First-principles data

With r²SCAN, we obtain for ScNb3(PO4)6 (R3, no. 146) (temperature: 300 K) a volumetric heat capacity at constant volume of 1.86 MJ/(m³ K).

With r²SCAN, we obtain for Gd2W4O15 (gadolinium tungsten oxide) (P2_1/c, no. 14) (temperature: 300 K) a volumetric heat capacity at constant volume of 1.90 MJ/(m³ K).

With r²SCAN, we obtain for Mg(OH)F (Pnma, no. 62) (temperature: 300 K) a volumetric heat capacity at constant volume of 3.09 MJ/(m³ K).

With r²SCAN, we obtain for KEr(SO4)2 (P21/c) (at 300 K) a volumetric heat capacity at constant volume of 2.11 MJ/(m³ K).

Calculations on CaVP4O12 (C2/c, no. 15) (temperature: 300 K) with r2SCAN+U yield a volumetric heat capacity at constant volume of 2.00 MJ/(m³ K).